Calculated properties

YWB4 (space group Pbam) by Meep, on r²SCAN+rVV10 with the gap of HSE06 => efficiency of one zone of a flat lens at a wavelength of 365 nm 13.4 %